Formula  Space group  Functional  Unit-cell volume (20 atoms) [Å³]
Sr2AuTaO6  I4/m  DFT (r2SCAN)  273.6